{"formula": "film of trigonal hafnium diselenide (0001) on cubic boron phosphide (111)B", "xc": "r2SCAN+rVV10", "work of separation [J/m²]": 0.36, "shortest distance across [Å]": 2.16, "interface dipole [eV]": -0.17}
{"formula": "film of hexagonal LaCu2(10-10) on cubic PtAl(110)", "xc": "r2SCAN+rVV10", "work of separation [J/m²]": 3.54, "shortest distance across [Å]": 2.35, "contact potential [eV]": -0.74}